Simulation summary

At the r²SCAN+U level, SrV4O10 [Cm, monoclinic] shows a formation energy per atom of -2.59 eV per atom.